| Compound | Space group | Method | Remark | Electron mobility (∥ c, 300 K) [cm² V⁻¹ s⁻¹] | Hole mobility at 300 K averaged over x, y and z [cm² V⁻¹ s⁻¹] | Hole mobility in the ab plane at 300 K [cm² V⁻¹ s⁻¹] | Hole mobility along the c axis at 300 K [cm² V⁻¹ s⁻¹] |
|---|---|---|---|---|---|---|---|
| germanium carbide (GeC) | P4₂/mnm | PBEsol on HSE06 bands with spin–orbit coupling | doubtful | 796.9 | 216.9 | 252.7 | 145.4 |